DFT results

## rhombohedral aluminum nitride (AlN) in R3m, conduction electrons
r2SCAN + spin-orbit coupling results
thermopower S with 1e+18 carriers/cm³ at 300 K: -493 μV/K
thermopower S with 1e+19 carriers/cm³ at 300 K: -297 μV/K
thermopower S with 1e+20 carriers/cm³ at 300 K: -123 μV/K
thermopower S with 1e+21 carriers/cm³ at 300 K: -28 μV/K

## orthorhombic NbIrSi in Pnma, holes in the valence band
HSE06 + spin-orbit coupling results
thermopower S with 1e+18 carriers/cm³ at 300 K: -1 μV/K
thermopower S with 1e+19 carriers/cm³ at 300 K: -1 μV/K
thermopower S with 1e+20 carriers/cm³ at 300 K: 0 μV/K
thermopower S with 1e+21 carriers/cm³ at 300 K: -1 μV/K